DFT results

Formula, Space group, Method, Result
InRb6As3, P2_1/m, r2SCAN+rVV10, conventional cell volume 709.0 Å³; number of formula units Z 2
InSiAs, Imm2, r2SCAN+rVV10, conventional cell volume 301.2 Å³; number of atoms in the cell 12
PtRhNiAl3, Pmmm, DFT (r2SCAN), conventional cell volume 157.5 Å³; number of atoms in the cell 12; volume per atom 13.12 Å³
AlCaSi, I4_1md, DFT (r2SCAN), conventional cell volume 264.2 Å³; number of atoms in the cell 12; volume per atom 22.02 Å³
CuCoV, Imm2, DFT-PBEsol, conventional cell volume (Z = 2) 67.45 Å³
Zr6AuSn, Pm-3, SG4, conventional cell volume (Z = 1) 166.8 Å³; volume per atom 20.85 Å³
AlInSb2, P-4m2, DFT-PBEsol, conventional cell volume 127.3 Å³; number of formula units Z 1
BiGa3Hf2, Cmcm, DFT (r2SCAN), conventional cell volume 471.6 Å³; number of atoms in the cell 24
Mo3Tb2Si4, P2_1/c, DFT (r2SCAN), conventional cell volume 302.8 Å³; number of atoms in the cell 18
CuZnPb2O6, R3, DFT-PBE, "conventional cell volume (hexagonal axes, 30 atoms) 380.7 Å³"
half-Heusler SnAuSc, F-43m, WC, conventional cell volume 265.6 Å³; number of atoms in the cell 12; volume per atom 22.13 Å³
Pd3Mn2Li, P4/nmm, DFT (r2SCAN), conventional cell volume (Z = 4) 345.4 Å³; volume per atom 14.39 Å³
ordered Sn0.1875Si0.8125, R3m, DFT (r2SCAN), "conventional cell volume (hexagonal axes, 48 atoms) 1085 Å³"
Al5Zn2Ti, P-1, DFT-PBEsol, conventional cell volume (Z = 1) 125.6 Å³; volume per atom 15.70 Å³
Sn3Pr5, I4/mcm, DFT (r2SCAN), conventional cell volume (32 atoms) 1021 Å³
Al9NbTaHf, Fmm2, DFT (r2SCAN), conventional cell volume (48 atoms) 773.5 Å³